{"formula": "CsAg3S2", "sg": "C2/m", "xc": "DFT-r2SCAN", "C11 [GPa]": 68.4, "C12 [GPa]": 24.8, "C13 [GPa]": 23.1, "C22 [GPa]": 62.7, "C23 [GPa]": 24.5, "C33 [GPa]": 50.4}
{"formula": "orthorhombic Cu2YZn5", "sg": "Immm", "xc": "DFT-r2SCAN", "C44 [GPa]": 15.7, "C55 [GPa]": 51.4, "C66 [GPa]": 51.4}
{"formula": "Sr2CoCuSn4", "sg": "Amm2", "xc": "DFT-r2SCAN", "C44 [GPa]": 26.6, "C55 [GPa]": 43.3, "C66 [GPa]": 33.1}
{"formula": "orthorhombic GeInSc", "sg": "Cmcm", "xc": "DFT-r2SCAN", "C11 [GPa]": 138, "C12 [GPa]": 57.5, "C13 [GPa]": 46.4, "C22 [GPa]": 84.3, "C23 [GPa]": 53.3, "C33 [GPa]": 175}
{"formula": "tetragonal La2Pd3SnZn4", "sg": "P-4m2", "xc": "DFT-r2SCAN", "C11 [GPa]": 120, "C12 [GPa]": 65.4, "C13 [GPa]": 87.3, "C33 [GPa]": 125, "C44 [GPa]": 28.1, "C66 [GPa]": 8.4}
{"formula": "monoclinic BaPSb2", "sg": "C2/m", "xc": "r2SCAN+rVV10", "C44 [GPa]": 21.6, "C55 [GPa]": 24.3, "C66 [GPa]": 22.6, "C15 [GPa]": -5.0, "C25 [GPa]": -9.3, "C35 [GPa]": 10.9}
{"formula": "cubic F3GaV", "sg": "Pm-3m", "xc": "r2SCAN+U", "C11 [GPa]": 169, "C12 [GPa]": 35.9, "C44 [GPa]": 9.6}
{"formula": "orthorhombic GaPtTb", "sg": "Pnma", "xc": "DFT-r2SCAN", "C11 [GPa]": 152, "C12 [GPa]": 87.7, "C13 [GPa]": 92.4, "C22 [GPa]": 201, "C23 [GPa]": 112, "C33 [GPa]": 184}